Computed values

crystal, space group, case, theory, remark, substitution energy [eV]
CaSrGe, "P31m, No. 157", "Ba(Sr), 1 of 9 replaced", optPBE-vdW, doubtful: it includes the strain energy of another functional's geometry, 0.11
antiperovskite InSc3N, -, "Be(In), 1 of 8 replaced", r2SCAN, -, 1.70
2H-TaSe2, P63/mmc, "As substituting for Ta, 1 in 8", SCAN+rVV10, doubtful: it includes the strain energy of another functional's geometry, 3.25
AlIr7, "Fm-3m, No. 225", "Zn(Al), 1 of 4 replaced", PET-MAD-S 1.6 (machine-learned potential), -, 1.38
EuIrAl4Si2, P4/mmm, "Ni substituting for Ir, 1 in 4", r2SCAN, -, 1.39
C14 Laves phase Co2Ta, -, "Mo(Ta), 1 of 12 replaced", r2SCAN+rVV10, -, 0.28
Bi8Se3, "C2/m, No. 12", "P(Se) (6-fold site), 1 of 9 replaced", LDA, doubtful: it includes the strain energy of another functional's geometry, 1.04
PdSrTe, "P6_3/mmc, No. 194", "I(Te), 1 of 18 replaced", HSE06, doubtful, 1.78
CoSn2, I4/mcm, "Sb substituting for Sn, 1 in 16", SevenNet-l3i5 (machine-learned potential), -, 0.24
hexagonal Ga2S3, P61, "Au substituting for Ga (site 1 of 2), 1 in 12", SevenNet-l3i5 (machine-learned potential), -, 2.74
Ga6InAs7, "Cm, No. 8", "Bi(As) (site 5 of 7), 1 of 21 replaced", PBEsol, -, 1.01